First-principles data

Calculations on Os2Al2Si (space group I4/mmm) with r2SCAN yield a crystal density of 11.58 g/cc, an E_coh of 6.08 eV atom⁻¹ and a Fermi-level density of states of 0.04 per eV per atom.
Calculations on KRuWO6 (space group F-43m) with r2SCAN yield a crystal density of 6.19 g/cc, an E_coh of 5.35 eV atom⁻¹ and a Fermi-level density of states of 0.101 per eV per atom.
With r2SCAN, we obtain for MnCuAl2 (space group P4/mmm) a crystal density of 5.37 g/cc, a formation energy ΔEcp relative to the most competing phases of -2 meV per atom, an E_coh of 3.86 eV atom⁻¹ and a Fermi-level density of states of 0.30 per eV per atom.
Calculations on emplectite (BiCuS2) with r2SCAN yield a crystal density of 6.35 g/cc, a formation energy ΔEcp relative to the most competing phases of -10 meV per atom and an E_coh of 3.38 eV atom⁻¹. In the lab, it shows a density of 6.38 g/cm³ (emplectite, 298 K, specific gravity).
Calculations on Li3Cr5MoF18 (space group P321) with r²SCAN+U yield a crystal density of 3.80 g/cc.
With r2SCAN, we obtain for TiMoC2 (space group P63/mmc) a crystal density of 6.91 g/cc, an E_coh of 7.01 eV atom⁻¹ and a Fermi-level density of states of 0.081 per eV per atom.
Calculations on KLiPtTe2 (space group P21/m) with r²SCAN+rVV10 yield a crystal density of 5.80 g/cc, a formation energy ΔEcp relative to the most competing phases of 75 meV per atom and an E_coh of 3.57 eV atom⁻¹.
Calculations on half-Heusler LiAlSn with PBE yield a crystal density of 3.77 g/cc, a formation energy ΔEcp relative to the most competing phases of 44 meV per atom and an E_coh of 2.92 eV atom⁻¹.
Calculations on ScAl3O6 (space group R-3) with r2SCAN yield a crystal density of 3.98 g/cc, a formation energy ΔEcp relative to the most competing phases of 59 meV per atom and an E_coh of 6.57 eV atom⁻¹.
Calculations on RbGaS2 (space group C2/c) with PBE yield a crystal density of 2.97 g/cc, a formation energy ΔEcp relative to the most competing phases of 24 meV per atom and an E_coh of 3.42 eV atom⁻¹.
Calculations on Cs4Fe3F13 (space group P2/m) with r²SCAN+U yield a crystal density of 4.42 g/cc and a formation energy ΔEcp relative to the most competing phases of 10 meV per atom.
With optB88-vdW, we obtain for orthorhombic palladium diselenide a crystal density of 6.59 g/cc and a Fermi-level density of states of 0.15 per eV per atom. When PdSe2 (Pbca) is measured, the density is 6.77 g/cm³ (distorted pyrite-type orthorhombic).
With r2SCAN, we obtain for CaPtRh2O6 (space group Cmcm) a crystal density of 6.80 g/cc and an E_coh of 4.89 eV atom⁻¹.
With r²SCAN+rVV10, we obtain for Cs4BrF2 (space group R-3m) a crystal density of 3.85 g/cc, a formation energy ΔEcp relative to the most competing phases of 72 meV per atom, an E_coh of 3.09 eV atom⁻¹ and a Fermi-level density of states of 0.16 per eV per atom.
With r²SCAN+D4, we obtain for LiBiO2 (space group P21/m) a crystal density of 7.34 g/cc.
Calculations on MgAsSe2I (space group C2/m) with r²SCAN+rVV10 yield a crystal density of 4.87 g/cc, a formation energy ΔEcp relative to the most competing phases of 23 meV per atom and an E_coh of 3.05 eV atom⁻¹.